First-principles data

crystal & symmetry & functional & remark & result \\
\hline
tetragonal FeRh4AuGa2 intermetallic & P4/mmm & HSE & doubtful: it relaxed to a cell whose proportions differ from the given one's by over 8% & unit cell volume 112.8 Å³; number of formula units Z 1 \\
tetragonal Ti2NbSb (titanium niobium antimonide) & P4/mmm & LDA & - & cell volume 68.88 Å³; number of formula units Z 1 \\
rhombohedral LiGaTe2 (lithium gallium telluride) & R3m & MACE-MPA-0 (machine-learned potential) & - & unit cell volume (hexagonal axes, 12 atoms) 365.9 Å³ \\
Mg3P & Pm-3m & GGA-PBEsol & - & cell volume V 74.55 Å³; number of formula units Z 1; volume per atom 18.64 Å³ \\
tetragonal Cu2AuPSe4 & I-42m & MACE-MPA-0 (machine-learned potential) & - & cell volume 356.9 Å³; number of formula units Z 2 \\
tetragonal ordered HgS0.5Te0.5 & I-42d & r²SCAN50 & - & volume of the conventional unit cell (16 atoms) 468.3 Å³; volume per atom 29.27 Å³ \\
tetragonal ordered PbZr0.5Ti0.5O3 & P4/mmm & MACE-MPA-0+D3(BJ) (machine-learned potential) & - & cell volume 135.3 Å³; number of atoms in the cell 10 \\
tetragonal Ta2Ru3IrAl2 intermetallic & P4mm & BEEF-vdW & - & cell volume V 119.4 Å³; number of formula units Z 1; volume per atom 14.93 Å³ \\
rhombohedral Al3In4NP6 & R3m & r²SCAN & - & unit cell volume (hexagonal axes) 919.5 Å³; number of formula units Z 3 \\
rhombohedral Ba2MnTiO6 (barium manganese titanium oxide) & R-3m & r²SCAN+U & - & cell volume V (hexagonal axes) 782.4 Å³; number of atoms in the cell 60 \\
monoclinic C18H12 & C2/c & r²SCAN+D3(BJ) & - & conventional cell volume 1101 Å³; number of formula units Z 4 \\
trigonal LuYO3 (lutetium yttrium oxide) & P3m1 & CHGNet 0.3.0 (machine-learned potential) & - & unit cell volume (5 atoms) 66.44 Å³ \\